Simulation summary

Q: What does r²SCAN give for Co4PdPt5 (P4/mmm, #123)?
A: The incompressibility is 230 GPa.

Q: What does r²SCAN give for La6SnO12 (P-1, #2)?
A: The incompressibility is 128 GPa.

Task: estimate the r2SCAN+rVV10 result for Sc3HfN4 (Cmmm, #65).
Answer: incompressibility 234 GPa

Q: What does r²SCAN give for Ba3Pt7B2 (R-3m, #166)?
A: The incompressibility is 123 GPa.